Calculated properties

compound, symmetry, method, result
AgTh2, #140, SevenNet-0 (machine-learned potential), unit cell volume 339.3 Å³; number of atoms in the cell 12
ZnNb2Hf2, #139, optPBE-vdW, unit cell volume 190.3 Å³; number of formula units Z 2
LaVO4, P21/c, AM05, unit cell volume (24 atoms) 330.0 Å³
sulvanite Cu3NbTe4, P-43m, r2SCAN, unit cell volume (Z = 1) 211.6 Å³
ScHO2, #36, rev-vdW-DF2, unit cell volume (16 atoms) 169.3 Å³; volume per atom 10.58 Å³
hexagonal close-packed Rb, -, PBEsol, unit cell volume (2 atoms) 173.4 Å³
MoV5Si2, #134, PBE, unit cell volume (Z = 2) 212.3 Å³; volume per atom 13.27 Å³
Fe2CoSr3O9, #12, r2SCAN+U, unit cell volume 342.6 Å³; number of formula units Z 2
CuMoTiHf, #216, MS1, unit cell volume (Z = 4) 256.6 Å³
Pb2CsBr5, #140, PBEsol+D3, unit cell volume (Z = 4) 1035 Å³; volume per atom 32.33 Å³
VAlO4, #216, SCAN, unit cell volume (24 atoms) 503.2 Å³; volume per atom 20.97 Å³
Cu4PdSc, #216, PBEsol, unit cell volume 316.4 Å³; number of formula units Z 4; volume per atom 13.18 Å³
monoclinic InLi3Cl6, -, r2SCAN+rVV10, unit cell volume 408.8 Å³; number of formula units Z 2
Zn4Hg3Te7, #119, PBEsol, unit cell volume 858.6 Å³; number of atoms in the cell 28
LaI3, #63, r2SCAN+rVV10, unit cell volume 624.8 Å³; number of formula units Z 4
LaLuAg2Cu2Zn6, Imm2, HSE06, unit cell volume 428.5 Å³; number of atoms in the cell 24; volume per atom 17.85 Å³